Compound  Symmetry  Functional  Remark  Result
K3BP2  C2/c  DFT-PBEsol  -  volume of the conventional unit cell (Z = 4) 674.2 Å³
PtNi4Ca2Ge3  P-4m2  DFT-r2SCAN  -  unit cell volume (Z = 1) 162.0 Å³; volume per atom 16.20 Å³
TiTl2NaI6  P1  r²SCAN+U+rVV10  -  volume of the unit cell (Z = 1) 382.2 Å³
MoPdGe  P4/nmm  DFT-PBEsol  -  cell volume 93.45 Å³; number of atoms in the cell 6
PdSeS  Pc  r²SCAN+rVV10  -  conventional cell volume 123.3 Å³; number of formula units Z 2
La2Au4Zn2GaSn  C222  DFT-HSE06  -  unit cell volume 439.7 Å³; number of atoms in the cell 20; volume per atom 21.98 Å³
Co2C  Pnnm  PET-OMat-S (machine-learned potential)  -  volume of the conventional unit cell 54.79 Å³; number of atoms in the cell 6
Al2RhNi  P4/mmm  DFT-PBE  -  cell volume V (Z = 1) 51.50 Å³
InCd2AgS4  Cm  DFT-r2SCAN  -  unit cell volume 400.6 Å³; number of atoms in the cell 16
K7RbH2Cl2Br4  Cm  DFT-r2SCAN  -  unit cell volume 1046 Å³; number of formula units Z 2; volume per atom 32.68 Å³
Ni5Ca  Cmcm  DFT-r2SCAN  -  unit cell volume (Z = 4) 345.1 Å³; volume per atom 14.38 Å³
LiNi2Si  Fm-3m  DFT-r2SCAN  -  volume of the unit cell (Z = 4) 165.1 Å³; volume per atom 10.32 Å³
Co4VLu  F-43m  DFT-PBEsol  doubtful  volume of the unit cell (24 atoms) 300.8 Å³
Ga3Al5N4As4  R3m  DFT-PBEsol  -  unit cell volume (hexagonal axes) 771.9 Å³; number of atoms in the cell 48; volume per atom 16.08 Å³
Hf4N3  R3m  DFT-r2SCAN  -  unit cell volume (hexagonal axes) 278.0 Å³; number of atoms in the cell 21
AlAs  -  DFT-r2SCAN  -  cell volume 182.9 Å³; number of formula units Z 4
AlGa2InAs4  P-42m  DFT-PBEsol  -  unit cell volume (8 atoms) 191.9 Å³; volume per atom 23.99 Å³
Pd2Pt  Cmcm  DFT-HSE06  -  cell volume V 179.1 Å³; number of formula units Z 4
Gd22Pb2O35  P2/m  DFT-r2SCAN  -  cell volume (Z = 1) 880.9 Å³
ZrHfPbSrO6  R3m  DFT-PBE  -  volume of the conventional unit cell (hexagonal axes, Z = 3) 438.5 Å³
BaCu3Si  P4/nmm  DFT-PBEsol  -  cell volume V 183.3 Å³; number of atoms in the cell 10
YHI2  P6_3/mmc  rVV10  -  conventional cell volume (Z = 2) 215.1 Å³
NbTaZnO6  P1  DFT-r2SCAN  -  unit cell volume (9 atoms) 117.1 Å³
Pd4TaMg3  P4/mmm  HSEsol  -  unit cell volume 122.8 Å³; number of atoms in the cell 8
EuO  Fm-3m  DFT-PBE  -  cell volume (8 atoms) 129.8 Å³; volume per atom 16.22 Å³
LaAlH6  R-3m  DFT-PBE  -  cell volume (hexagonal axes) 233.6 Å³; number of formula units Z 3
In2GeSiO7  Cm  MACE-MPA-0+D3(BJ) (machine-learned potential)  -  cell volume V (22 atoms) 279.6 Å³
Ge2Pb7C  R3m  optB86b-vdW  -  cell volume (hexagonal axes) 1002 Å³; number of formula units Z 3; volume per atom 33.39 Å³
KRb3Fr2H6  Cm  DFT-r2SCAN  -  volume of the unit cell 687.4 Å³; number of formula units Z 2
CdTlF2Cl  P4mm  rVV10  -  volume of the unit cell (Z = 1) 108.2 Å³
Mg5S4Se  R3m  DFT-PBEsol  -  unit cell volume (hexagonal axes) 696.3 Å³; number of formula units Z 3; volume per atom 23.21 Å³
Y3SnC  Pm-3m  WC  -  volume of the conventional unit cell 113.5 Å³; number of atoms in the cell 5